According to r²SCAN+rVV10 with independent particles and G0W0's gap, at 589 nm, rhombohedral PbZrO₃ in R3c (gap: G0W0, wavelength: 589, thickness: 500) has an index of refraction at λ = 589 nm (if hν is below the direct bandgap) of 2.34 and a birefringence Δn at 589 nm for a photon energy below the direct gap of 0.032.